Simulation summary

Task: estimate the PET-OMat-S (machine-learned potential) result for the BaCoRhGe2 (100) surface in #119 (slab thickness = 4.1 Å).
Answer: specific surface energy 1.01 J/m^2

Task: estimate the r²SCAN+rVV10 shifted to the HSE06 gap result for C22H8F8 in P-1.
Answer: photon energy at which the direct absorption coefficient reaches 1 μm⁻¹ 3.58 eV, theoretical absorption edge offset above Eg 0.15 eV, photon energy at which the direct absorption coefficient reaches 10 μm⁻¹ 3.63 eV, direct optical absorption coefficient α at λ = 589 nm 0.00 per μm and η_max of an ideal 0.5 μm thick solar cell (direct transitions only) 0.8 %

Q: What does r²SCAN+U give for NiTi3V2(PO4)6 in R3 (at 600 K)?
A: The frequency at 50% cumulative lattice thermal conductivity for 100 nm grains is 71 1/cm and the frequency at 90% cumulative lattice thermal conductivity for 100 nm grains is 200 1/cm.

Q: What does r2SCAN give for the Er2(SeO3)3 (100) surface in #2?
A: The specific surface energy is 0.41 J/m^2.

Task: estimate the r2SCAN result for MgB2C2 in #64.
Answer: high-frequency dielectric constant ε∞ 8.38, ionic permittivity 4.39, refractive index n 2.90, optical birefringence 0.740, below-gap reflectance 0.237 and electronic polarisability 8.07 Å³ per formula unit

Task: estimate the r²SCAN+U result for LiIn2CrF6 in #225.
Answer: Curie–Weiss temperature -1.3 K

Q: What does BEEF-vdW give for SrTeF6 in Fm-3m (remark: doubtful: it includes the strain energy of another functional's geometry)?
A: The ΔHf is -2.88 eV per atom.

Task: estimate the PBEsol result for PdAuIn2 in #123 (pressure: 5 GPa).
Answer: average volume per atom 17.6 Å³/atom

Task: estimate the r2SCAN result for a dilute Cu solute in Pt2ZrGa in Cmcm (remark: it replaces Ga).
Answer: E_sol at the solubility limit 0.42 eV and relaxation volume ΔV_rel -2.4 Å³ per solute atom

Q: What does r2SCAN give for Pt4Cu3Zn in #139?
A: The L* value is 80, the a* is 5, the b* (CIELAB color) is 3 and the CIELAB chroma C* is 6.

Q: What does r2SCAN give for AcPdTeO6 in #163?
A: The magnetization M is 0.00 μB per atom.

Q: What does r²SCAN+rVV10 give for Ba2AsTe4 in P21/m?
A: The elastic stiffness C44 is 16.0 GPa, the elastic stiffness C55 is 16.9 GPa, the elastic stiffness C66 is 8.5 GPa, the elastic stiffness C25 is 3.4 GPa and the elastic stiffness C35 is 8.8 GPa.

Task: estimate the r2SCAN result for ScMg6Ag in #187.
Answer: Re εr at 633 nm wavelength -15 and optical dielectric constant (imaginary part, 633 nm) 17

Task: estimate the r2SCAN result for CaNiPt in #74.
Answer: reflectance at 450 nm 50 %, reflectance at 550 nm 55 %, reflectance at 633 nm 59 % and reflectance at 650 nm 59 %

Q: What does HSE06+D3 give for LuBiO4 in #141?
A: The ΔHf is -1.85 eV per atom.

Task: estimate the r2SCAN result for NaCr3Se3 in #176.
Answer: hull distance 78 meV/atom, E_coh 3.49 eV per atom and density 4.74 g/cm³